Calculated properties

With optB86b-vdW, we obtain for P2S6Sn [R3] a theoretical density of 3.05 g/cm^3 and a decomposition energy ΔE_d (compound minus competing phases) of -17 meV atom⁻¹. With r²SCAN, we obtain for tetragonal cesium hydrogen difluoride a theoretical density of 3.91 g/cm^3 and a cohesive energy (E_coh) of 3.61 eV/atom. Measurements on it find a density of 3.86 g/cm³ (tetragonal, 298 K). With r2SCAN+rVV10, we obtain for Cs3Tl2Cl5 [Cmmm] a theoretical density of 5.21 g/cm^3, a decomposition energy ΔE_d (compound minus competing phases) of 13 meV atom⁻¹ and a cohesive energy (E_coh) of 3.24 eV/atom. Calculations on CSb2Sc4 [I4/mmm] with r²SCAN yield a theoretical density of 4.93 g/cm^3, a cohesive energy (E_coh) of 5.11 eV/atom and a total DOS at the Fermi energy of 0.70 per eV per atom. Calculations on LaPtSi [P63/mmc] with r²SCAN yield a theoretical density of 8.94 g/cm^3, a cohesive energy (E_coh) of 5.98 eV/atom and a total DOS at the Fermi energy of 0.812 per eV per atom. Calculations on K2Mg(CO3)2 [P-3m1] with r2SCAN+rVV10 yield a theoretical density of 2.63 g/cm^3 and a cohesive energy (E_coh) of 5.35 eV/atom. In experiments on K2Mg(CO3)2 (R-3m), the density is 2.671 g/cm³ (single crystal). With r²SCAN, we obtain for Hf3Ir2Mo3 [R32] a theoretical density of 14.69 g/cm^3, a cohesive energy (E_coh) of 6.66 eV/atom and a total DOS at the Fermi energy of 0.75 per eV per atom. Calculations on TlNbF3 [Pm-3m] with r²SCAN yield a theoretical density of 7.03 g/cm^3, a cohesive energy (E_coh) of 4.40 eV/atom and a total DOS at the Fermi energy of 0.40 per eV per atom. Calculations on Be4MgMo [F-43m] with r²SCAN yield a theoretical density of 4.00 g/cm^3, a decomposition energy ΔE_d (compound minus competing phases) of 294 meV atom⁻¹, a cohesive energy (E_coh) of 3.65 eV/atom and a total DOS at the Fermi energy of 0.57 per eV per atom. Calculations on Bi2SeTe2 [P-3m1] with rev-vdW-DF2 yield a theoretical density of 7.44 g/cm^3 and a decomposition energy ΔE_d (compound minus competing phases) of -5 meV atom⁻¹. As measured, Bi2SeTe2 (kawazulite, R-3m) has a density of 7.5 g/cm³. Calculations on Co4O11Sr4 [R-3m] with r2SCAN+U yield a theoretical density of 5.22 g/cm^3 and a decomposition energy ΔE_d (compound minus competing phases) of 81 meV atom⁻¹. With r²SCAN, we obtain for ordered Cs0.5Rb0.5PdCl3 [Fm-3m] a theoretical density of 4.33 g/cm^3, a decomposition energy ΔE_d (compound minus competing phases) of 7 meV atom⁻¹, a cohesive energy (E_coh) of 3.08 eV/atom and a total DOS at the Fermi energy of 0.26 per eV per atom. With r²SCAN, we obtain for Li4MoO5 [I4/m] a theoretical density of 3.93 g/cm^3 and a cohesive energy (E_coh) of 4.86 eV/atom. Calculations on LiMnO5Pd3 [F222] with r2SCAN+U yield a theoretical density of 6.51 g/cm^3, a decomposition energy ΔE_d (compound minus competing phases) of 70 meV atom⁻¹ and a total DOS at the Fermi energy of 0.11 per eV per atom. Calculations on B2Ca2O7Si [P21] with r²SCAN yield a theoretical density of 3.31 g/cm^3, a decomposition energy ΔE_d (compound minus competing phases) of 34 meV atom⁻¹ and a cohesive energy (E_coh) of 6.47 eV/atom. Calculations on TiNiZn [P63/mmc] with PBE yield a theoretical density of 7.02 g/cm^3, a decomposition energy ΔE_d (compound minus competing phases) of 20 meV atom⁻¹, a cohesive energy (E_coh) of 4.03 eV/atom and a total DOS at the Fermi energy of 0.69 per eV per atom. Calculations on Ga3MnZr2 [P63/mmc] with r²SCAN yield a theoretical density of 7.28 g/cm^3, a decomposition energy ΔE_d (compound minus competing phases) of 22 meV atom⁻¹, a cohesive energy (E_coh) of 4.41 eV/atom and a total DOS at the Fermi energy of 0.47 per eV per atom. Calculations on PdPtSn2 [P-3m1] with r²SCAN yield a theoretical density of 11.06 g/cm^3, a decomposition energy ΔE_d (compound minus competing phases) of -1 meV atom⁻¹, a cohesive energy (E_coh) of 4.63 eV/atom and a total DOS at the Fermi energy of 0.38 per eV per atom. With r2SCAN+rVV10, we obtain for Tl3SeCl [Pnma] a theoretical density of 7.88 g/cm^3, a cohesive energy (E_coh) of 2.87 eV/atom and a total DOS at the Fermi energy of 0.006 per eV per atom. With r²SCAN, we obtain for GaPdY [Pnma] a theoretical density of 7.49 g/cm^3, a decomposition energy ΔE_d (compound minus competing phases) of -44 meV atom⁻¹, a cohesive energy (E_coh) of 4.63 eV/atom and a total DOS at the Fermi energy of 0.56 per eV per atom. Calculations on F5Rb3Zn [P4/mmm] with r²SCAN yield a theoretical density of 4.27 g/cm^3, a decomposition energy ΔE_d (compound minus competing phases) of 3 meV atom⁻¹ and a cohesive energy (E_coh) of 3.76 eV/atom. With r²SCAN, we obtain for Li3Zr3N5 [R3m] a theoretical density of 4.82 g/cm^3 and a decomposition energy ΔE_d (compound minus competing phases) of 7 meV atom⁻¹. With r²SCAN, we obtain for KRhSn [P213] a theoretical density of 4.90 g/cm^3, a cohesive energy (E_coh) of 3.28 eV/atom and a total DOS at the Fermi energy of 0.384 per eV per atom. With PBE, we obtain for BIrNb [Pnma] a theoretical density of 12.91 g/cm^3, a cohesive energy (E_coh) of 7.45 eV/atom and a total DOS at the Fermi energy of 0.58 per eV per atom. Calculations on CrF5Sc [C2/c] with r2SCAN+U+rVV10 yield a theoretical density of 3.41 g/cm^3 and a decomposition energy ΔE_d (compound minus competing phases) of 32 meV atom⁻¹. With PBE, we obtain for AsLi8Si [P-3m1] a theoretical density of 1.67 g/cm^3, a decomposition energy ΔE_d (compound minus competing phases) of 10 meV atom⁻¹, a cohesive energy (E_coh) of 2.43 eV/atom and a total DOS at the Fermi energy of 0.17 per eV per atom. Calculations on IrO4V [Cmcm] with r²SCAN yield a theoretical density of 6.89 g/cm^3, a decomposition energy ΔE_d (compound minus competing phases) of 42 meV atom⁻¹ and a cohesive energy (E_coh) of 5.62 eV/atom. Calculations on lanthanum cobalt oxide [C2/c] with r2SCAN+U yield a theoretical density of 6.88 g/cm^3. Measurements on LaCoO3 (perovskite, R-3c) find a density of 7.3 g/cm³ (from unit-cell volume). With r²SCAN, we obtain for UCoAs2 [P4/nmm] a theoretical density of 10.23 g/cm^3, a decomposition energy ΔE_d (compound minus competing phases) of -2 meV atom⁻¹, a cohesive energy (E_coh) of 4.70 eV/atom and a total DOS at the Fermi energy of 0.56 per eV per atom. With r²SCAN, we obtain for B4ScW2 [Immm] a theoretical density of 10.83 g/cm^3, a decomposition energy ΔE_d (compound minus competing phases) of -1 meV atom⁻¹, a cohesive energy (E_coh) of 7.05 eV/atom and a total DOS at the Fermi energy of 0.17 per eV per atom. With r2SCAN+rVV10, we obtain for NaPo3Sr [Cmcm] a theoretical density of 7.02 g/cm^3, a decomposition energy ΔE_d (compound minus competing phases) of 91 meV atom⁻¹, a cohesive energy (E_coh) of 3.00 eV/atom and a total DOS at the Fermi energy of 0.15 per eV per atom. With r2SCAN+rVV10, we obtain for BaGa2Se6Sn [P1] a theoretical density of 5.21 g/cm^3, a decomposition energy ΔE_d (compound minus competing phases) of 34 meV atom⁻¹ and a cohesive energy (E_coh) of 3.79 eV/atom. Experimentally, BaGa2Se6Sn (trigonal, R3) has a density of 5.253 g/cm³ (153 K, X-ray density).